Computed values

When Cr1 O4 Pb1 [P21/c, monoclinic] (light: 405, lifetime: 1, gap: G0W0, bands: semilocal) is calculated with G0W0 from r²SCAN, with r²SCAN's spin-orbit correction, the calculated bandgap of the PV cell absorber is 3.28 eV. In the lab, it shows a band gap of 2.3 eV.